## monoclinic ordered MgSnAs1.5P0.5 in C2, no. 5, Sn vacancy
r2SCAN+rVV10 with HSE06 band edges results
remark: further charges may be stable
transition level above valence band (+2/+1): 0.16 eV
transition level below conduction band (+2/+1): 1.32 eV
transition level above valence band (+1/0): 0.29 eV
transition level below conduction band (+1/0): 1.20 eV

## cubic Li2MgMn3O8 in P4_332, no. 212
r2SCAN+U results
other spins edge below the valence band top: 0.34 eV
other spins edge above the conduction band bottom: 0.52 eV